First-principles data

[r2SCAN+D3(BJ)] Hf2ZrTe4SSe (space group #8): conventional cell volume = 518.0 Å³, number of atoms in the cell = 18
[r2SCAN+rVV10] CuIn3P2Te2 (space group #115): conventional cell volume (Z = 1) = 220.5 Å³, volume per atom = 27.56 Å³
[PBEsol] Ti2V3Ir (space group R-3m): conventional cell volume (hexagonal axes, Z = 3) = 261.6 Å³
[r2SCAN] YMgAl4 (space group #164): conventional cell volume = 230.6 Å³, number of atoms in the cell = 12
[r2SCAN] Pb2SSe (space group R-3m): conventional cell volume (hexagonal axes) = 333.6 Å³, number of atoms in the cell = 12, volume per atom = 27.80 Å³
[r2SCAN] GaTa3O9 (space group #26): conventional cell volume = 314.3 Å³, number of atoms in the cell = 26, volume per atom = 12.09 Å³
[HSE06] MnCdTe2 (space group #115): conventional cell volume = 136.1 Å³, number of formula units Z = 1, volume per atom = 34.02 Å³
[PBE] La2NiO3F2 (space group #66): conventional cell volume (32 atoms) = 434.9 Å³, volume per atom = 13.59 Å³
[rev-vdW-DF2] LaBiOS2 (space group #129): conventional cell volume (10 atoms) = 228.2 Å³
[rev-vdW-DF2] PtI2Br2 (space group I4/mmm): conventional cell volume (Z = 2) = 294.3 Å³, volume per atom = 29.43 Å³
[PBEsol] Sb2Ga3As5 (space group Imm2): conventional cell volume = 530.9 Å³, number of atoms in the cell = 20
[PBE] ZrWC2 (space group #166): conventional cell volume (hexagonal axes, Z = 3) = 138.7 Å³
[r2SCAN] Hf3PtS4Te4 (space group #160): conventional cell volume (hexagonal axes) = 969.3 Å³, number of formula units Z = 3
[r2SCAN] Rh6AgAuZn4 (space group #139): conventional cell volume (Z = 2) = 338.5 Å³
[SevenNet-0 (machine-learned potential)] CdZn7S5Se3 (space group #156): conventional cell volume = 354.9 Å³, number of formula units Z = 1
[r2SCAN] Ba2CuZrN3 (space group #64): conventional cell volume = 2169 Å³, number of formula units Z = 16
[HISS+SOC] Si3Ge3N8 (space group R-3m): conventional cell volume (hexagonal axes) = 369.0 Å³, number of atoms in the cell = 42, volume per atom = 8.786 Å³
[PBEsol] TaGe2 (tantalum digermanide) (space group #180): conventional cell volume (9 atoms) = 142.6 Å³
[PET-OMAD-S (machine-learned potential)] Zr4SiC2P (space group P-6m2): conventional cell volume (8 atoms) = 124.5 Å³, volume per atom = 15.57 Å³
[r2SCAN+rVV10] WCo2 (space group Fd-3m): conventional cell volume = 291.8 Å³, number of formula units Z = 8
[PBEsol] MnFeCo (space group P3m1): conventional cell volume = 30.16 Å³, number of formula units Z = 1
[r2SCAN+rVV10] Cs6AlSb3 (space group P21/m): conventional cell volume (Z = 2) = 870.6 Å³, volume per atom = 43.53 Å³
[r2SCAN+rVV10] InWO4 (space group #2): conventional cell volume = 142.0 Å³, number of formula units Z = 2, volume per atom = 11.83 Å³
[r2SCAN+rVV10] LiTlGaSbO6 (space group #146): conventional cell volume (hexagonal axes, 30 atoms) = 327.0 Å³, volume per atom = 10.90 Å³